Calculated properties

With PET-OMat-S (machine-learned potential), we obtain for Ni4YGe (Cmmm) a formation energy of -0.5 eV per atom.
With LAK, we obtain for matlockite-type BaFI (P4/nmm) a calculated band gap of 4.4 eV.
Calculations on La4Cu6MgS10 (P-1) with r2SCAN yield an electron mass (at 12° from [10−1]) of 0.87 m_e, an electron mass (at 13° from the normal to the ac plane) of 1.8 m_e and an electron mass (at 16° from [101]) of 2.3 m_e.
Calculations on TaFeCa2O6 (P2_1/c) with r²SCAN+U yield a net magnetic moment of 0.0 μB per atom.
Calculations on CoPt2Te6 (P-31m) with r²SCAN+rVV10 yield a bulk modulus of 58 GPa.
Calculations on the Bi 4f core level of Bi2GeTe4 (R-3m) (reference: bismuth, in space group 166) with r2SCAN yield a binding energy from the valence band top of 157.50 eV, a binding energy shift of 0.50 eV, an initial state part of the shift of 0.45 eV and a screening part of the shift of 0.05 eV.
With HSE06 + SOC, we obtain for mobile electrons in MgBa2H6 (P-3m1) a highest power factor over relaxation time (with a coefficient of at least 100 microvolt per K, 300 K) of 17 ×10¹⁰ W/(m K² s).
Calculations on CaTaSbO6 (P-31c) (at 300 K) with r2SCAN yield a median speed (heat carriers along the best direction) of 2.5 km/s and a median lifetime (heat carriers along the best direction) of 12 ps.
Calculations on RuV8Nb3 (R3m) with r2SCAN yield a field gradient Vzz (Ru) of -1.21 ×10²¹ V/m², a field gradient's asymmetry (Ru) of 0.00, a quadrupole coupling size (Ru) of 13.5 MHz and a highest NQR line (Ru) of 4.04 MHz.
Calculations on SnGaCuSe4 (I-4) with r²SCAN+rVV10 yield a distance to the next valence band of 0.00 eV.
Calculations on V5Li8S14 (P2_1/m) (double counting: fixed, bands: pbesol, kelvin: 600) with PBEsol+DMFT at 600 K with a fixed double counting, paramagnetic yield a paramagnet's gap by DMFT of 0.0 eV, a mass enhancement by DMFT of 2.14, an electronic heat capacity coefficient γ by DMFT, per formula unit of 134.0 mJ/(mol K²), a paramagnet's largest lasting local moment along one axis by DMFT of 1.05 μB and a largest instantaneous local moment along one axis by DMFT of 1.91 μB.
With B3LYP, we obtain for chalcopyrite copper gallium diselenide (I-42d) a calculated least direct gap of 1.35 eV. Measurements on it find a band gap of 1.7 eV (chalcopyrite, direct).